DFT results

formula  symmetry  theory  result
Ni3VO5  P-1  r²SCAN+U  volume of the conventional unit cell (36 atoms) 357.8 Å³
Ga2GeO5  No. 175  r2SCAN  volume of the conventional unit cell 664.8 Å³; number of atoms in the cell 48; volume per atom 13.85 Å³
NdMg2Pt3Ga3  No. 38  r2SCAN  cell volume (18 atoms) 329.0 Å³; volume per atom 18.28 Å³
MgInBr2Cl  No. 123  LDA  unit-cell volume (5 atoms) 128.1 Å³